Calculated properties

compound, space group, case, theory, "near-Fermi-level density of states (DOS, window half-width ≈ 0.2 eV) [states/eV per atom]", strain energy per atom [meV/atom], tension-positive uniaxial stress [GPa]
Ru2IrNi2Al5, P4mm, "+3% uniaxial strain along [100], other dimensions held", PBEsol, 0.439, 10.23, 8.344